DFT results

Within r2SCAN meta-GGA, a (001) slab of silver gallium aluminum telluride Ag$_2$GaAlTe$_4$ (space group I$\bar{4}$2m) is found to have a surface energy per unit area of 0.27 J/m2.
Within HSE06 hybrid DFT, BaLa$_{23}$V$_7$BO$_{48}$ (space group Pm) is found to have a calculated E$_{gap}$ of 2.34 eV.
Within r2SCAN and HSE06, the cesium copper fluoride Cs$_4$Cu$_3$F$_{10}$ (space group C2) (remark: signs depend on the cell's orientation) is found to have a piezoelectric polarisation per unit strain, e$_{34}$ of 0.00 C/m2 and a piezoelectric polarisation per unit strain, e$_{36}$ of 0.06 C/m2.
the magnesium mercury sulfide MgHgS$_2$ (space group R$\bar{3}$m) was studied in GGA-PBEsol, where its calculated lowest direct band-gap energy E$_{dir}$ equals 2.052 eV.
the copper aluminum tin selenide Cu$_2$AlSnSe$_4$ (space group I$\bar{4}$2m) was studied in r2SCAN meta-GGA, where its calculated E$_{gap}$ equals 0.00 eV.
Within r2SCAN meta-GGA, Chevrel-phase KMo$_6$S$_8$ is found to have a NN Mo–S separation of 2.39 Å and a NN K–S separation of 2.90 Å.
Within r2SCAN+rVV10, CrTa4Se4 (space group Pbam) is found to have a compression modulus of 37 GPa.
Within EAM (force field), the Pt-Pd compound Pt$_2$Pd (space group I4/mmm) is found to have a cell volume per atom of 14.9 Å^3/atom.
Cu2CdGeTe4 (space group I-42m) was studied in r2SCAN+rVV10, where its cell volume per atom equals 28.2 Å^3/atom.
the Ti-Ni compound TiNi$_2$ (space group Fd$\bar{3}$m) (-1.6% axial strain in the [001] direction) was studied in PBEsol+DMFT, where its largest screened d-shell local moment in the paramagnetic phase equals 0.271 μB, its largest equal-time local magnetic moment of any d shell equals 1.654 μB and its effective mass enhancement equals 1.345.
Within r2SCAN+rVV10, the gadolinium thorium arsenide GdThAs$_2$ (space group R$\bar{3}$m) is found to have a Gd 5d PDOS at E$_F$ (states/eV/Gd atom) of 0.46, a Gd 4f PDOS at E$_F$ (states/eV/Gd atom) of 0.056, a Th 6d PDOS at E$_F$ (states/eV/Th atom) of 0.51, a Th 5f PDOS at E$_F$ (states/eV/Th atom) of 0.27, an As 4s PDOS at E$_F$ (states/eV/As atom) of 0.003 and an As 4p PDOS at E$_F$ (states/eV/As atom) of 0.083.
Within GGA-PBEsol, CsPN$_2$ (space group Fd$\bar{3}$m) is found to have a ρ of 5.816 g/cm³, a mean nearest-neighbor separation of 2.021 Å, a unit-cell parameter a of 7.596 Å and an average nearest-neighbor distance at the 20-coordinate Cs site of 3.205 Å.